| crystal | symmetry | case | method | remark | result | experiment |
|---|---|---|---|---|---|---|
| AlSiTe₃ | No. 162 | - | r²SCAN+D4 | - | bulk modulus 28 GPa | - |
| B2 RhSc | No. 221 | n-type carriers | r²SCAN+SOC | The undoped crystal's own electrons and holes change the coefficient by 10 μV/K or more up to 10²¹ per cm³ at 300 K, up to 10²¹ at 600 K and up to 10²¹ at 900 K, and the second set's often at heavier doping and lower temperature too. Those values hang on the overlap, and on giving electrons and holes the same relaxation time | Seebeck coefficient at 300 K (doping 1e+18 per cm³) -2 μV/K; Seebeck coefficient at 300 K (doping 1e+19 per cm³) -2 μV/K; Seebeck coefficient at 300 K (doping 1e+20 per cm³) -3 μV/K; Seebeck coefficient at 300 K (doping 1e+21 per cm³) -4 μV/K | - |
| GaAl4Sb5 | Imm2 | - | r²SCAN and r²SCAN+rVV10 | - | electronic permittivity 10.9; ionic permittivity 1.29; refractive index 3.31; birefringence 0.012; reflectance below the gap 0.287; electronic polarisability 53.3 Å³ per formula unit | - |
| BaH₂SiP₄O₁₄ | No. 2 | T/K = 600 | r²SCAN | - | cubic forces at classical thermal displacements percent of harmonic 19 | - |
| InRh₃Nb₂ | No. 123 | - | r²SCAN | - | width of hyperbolic range 0.00 eV; mean interband ε2 from 800 to 2500 nm 36 | - |
| Ru3Ge2 | P21/m | - | r²SCAN | - | volume 13.7 Å³/atom | - |
| HfPdBa₂O₆ | No. 225 | - | r²SCAN | - | mean Bader basin volume (Ba) 21.1 Å³; mean Bader basin volume (Pd) 10.6 Å³; mean Bader basin volume (Hf) 9.7 Å³; mean Bader basin volume (O) 12.3 Å³ | - |
| chalcopyrite cadmium tin phosphide | No. 122 | - | BEEF-vdW | - | lattice constant a 6.012 Å; lattice constant c 11.755 Å | a = 5.901, c = 11.514 Å (chalcopyrite, 298 K) |